Computed values

Task: estimate the SCAN result for Cr2MgO4 in Fd-3m, #227 (remark: not the ground state).
Answer: cell volume V (Z = 8) 581.1 Å³ and volume per atom 10.38 Å³

Q: What does r²SCAN+rVV10 give for ISeV in I-4m2, #119?
A: The unit-cell volume (Z = 8) is 624.0 Å³ and the volume per atom is 26.00 Å³.

Q: What does PBEsol give for InSn3 in Fm-3m, #225?
A: The volume of the unit cell is 421.6 Å³ and the number of formula units Z is 4.

Task: estimate the HSE06 result for Br6Cs2Sn in Fm-3m, #225.
Answer: cell volume V (Z = 4) 1387 Å³ and volume per atom 38.52 Å³